According to r2SCAN+U, copper cobaltite (space group I4_1/amd, no. 141) has a Curie–Weiss temperature of -56 K.